First-principles data

Crystal  Symmetry  Method  Result
SrThSb  I4/mmm  r²SCAN+rVV10  volume of the conventional unit cell (Z = 4) 400.3 Å³
SrCe3Ti4O12  Pm  r²SCAN+U  unit cell volume 245.8 Å³; number of atoms in the cell 20